With HSE06 + spin-orbit coupling, we obtain for holes in defect chalcopyrite cadmium gallium selenide a thermoelectric power (TEP) at 600 K with doping of 1e+18 per cubic centimetre of 642 μV K⁻¹, a thermoelectric power (TEP) at 600 K with doping of 1e+19 per cubic centimetre of 446 μV K⁻¹, a thermoelectric power (TEP) at 600 K with doping of 1e+20 per cubic centimetre of 262 μV K⁻¹ and a thermoelectric power (TEP) at 600 K with doping of 1e+21 per cubic centimetre of 114 μV K⁻¹. With TASK, we obtain for VSe (space group P63/mmc) (-1% biaxial strain in the (0001) plane) (remark: not the ground state) a net magnetic moment μ of 1.5 μB per atom.